Zn2BiSb3 [P41], temperature: 600, bands: hse06, carriers: electrons, doping: 19 by phonons at Γ and the response to a field (r2SCAN) -> static permittivity, as AMSET was given it 15.3, polar phonon's effective energy 16 meV